When BaLaRhPd [Pmmn, No. 59] is calculated with r2SCAN+rVV10, the volume of the unit cell (8 atoms) is 212.5 Å³.